Computed values

optB88-vdW run on Sr3AsBr3 (Pm-3m) finished: unit cell volume = 239.9 Å³, number of atoms in the cell = 7, volume per atom = 34.28 Å³
r²SCAN+U run on Na2UF6 (P-3) finished: unit-cell volume (18 atoms) = 231.8 Å³
SCAN run on Be2Zn2STe3 (P-4m2) finished: cell volume V = 183.9 Å³, number of atoms in the cell = 8
EAM (force field) run on Co3Pt2Ni3 (P-4m2) finished: volume of the unit cell (8 atoms) = 93.20 Å³, volume per atom = 11.65 Å³
SevenNet-0 (machine-learned potential) run on tetragonal SnGaCu2La (P4/nmm) finished: unit cell volume (10 atoms) = 200.8 Å³
r2SCAN meta-GGA run on tetragonal GaLu4In3 (P4/mmm) finished: unit cell volume = 189.7 Å³, number of formula units Z = 1
DFT (PBEsol) run on wurtzite ZnTe (P63mc) finished: cell volume = 111.0 Å³, number of formula units Z = 2, volume per atom = 27.74 Å³
r²SCAN+rVV10 run on trigonal ZnBe3Po4 (P3m1) finished: conventional cell volume (Z = 1) = 212.0 Å³
r2SCAN meta-GGA run on monoclinic Y4Ge (P21/c) finished: conventional cell volume (Z = 4) = 596.0 Å³, volume per atom = 29.80 Å³
PET-OMat-S (machine-learned potential) run on ZrSbH3 (Cmcm) finished: unit-cell volume = 240.7 Å³, number of atoms in the cell = 20, volume per atom = 12.04 Å³
r2SCAN meta-GGA run on orthorhombic CuIrWMo (F222) finished: unit cell volume = 228.4 Å³, number of formula units Z = 4, volume per atom = 14.27 Å³
MACE-MPA-0 (machine-learned potential) run on Co7Ag (Fmm2) finished: unit cell volume = 378.2 Å³, number of formula units Z = 4
r2SCAN meta-GGA run on calcia (CaO) finished: unit cell volume (Z = 4) = 110.2 Å³
r2SCAN meta-GGA run on FeCo4Ga5 (P4/mmm) finished: unit-cell volume (Z = 1) = 119.0 Å³
DFT (PBEsol) run on rock-salt caesium chloride finished: cell volume V = 328.6 Å³, number of formula units Z = 4
r²SCAN+rVV10 run on monoclinic Ge2SeS2 (Cc) finished: unit-cell volume = 565.8 Å³, number of formula units Z = 4
DFT (PBEsol) run on BaZn3Ga (I4mm) finished: cell volume V (Z = 2) = 211.2 Å³
TPSS run on rock-salt YBi (Fm-3m) finished: cell volume V = 250.9 Å³, number of atoms in the cell = 8
PET-OMat-S (machine-learned potential) run on trigonal Sc3Te2Se (P-3m1) finished: conventional cell volume (Z = 1) = 143.6 Å³
PET-MAD-S 1.6 (machine-learned potential) run on orthorhombic ordered CsPbI1.5Br1.5 (Pmc21) finished: unit cell volume (20 atoms) = 851.5 Å³
r2SCAN meta-GGA run on monoclinic Au4Cu5O11 (C2) finished: unit cell volume = 1022 Å³, number of atoms in the cell = 80, volume per atom = 12.77 Å³
r2SCAN meta-GGA run on rhombohedral calcium carbonate (CaCO3) (R3m) finished: volume of the conventional unit cell (hexagonal axes, 15 atoms) = 169.9 Å³, volume per atom = 11.33 Å³
r²SCAN+rVV10 run on Bi2SbS4Br (C2/m) finished: volume of the unit cell = 393.0 Å³, number of formula units Z = 2
r2SCAN meta-GGA run on HgZn3S3Te (R3m) finished: conventional cell volume (hexagonal axes) = 553.0 Å³, number of formula units Z = 3, volume per atom = 23.04 Å³